We ran r²SCAN on Ti2MnPdSb2 (titanium manganese palladium antimonide) (R3m, No. 160) and found that its states at the Fermi level is 0.36 per eV per atom. When Ca2AuN (calcium gold nitride) (Cmcm, No. 63) is calculated with r²SCAN, the states at the Fermi level is 0.076 per eV per atom. We ran r²SCAN on LiBa3Tc2O9 (lithium barium technetium oxide) (P-3m1, No. 164) and found that its states at the Fermi level is 0.22 per eV per atom. We ran r²SCAN on the Zn-Ga-Al compound ZnGa5Al2 (P-1, No. 2) and found that its states at the Fermi level is 0.33 per eV per atom.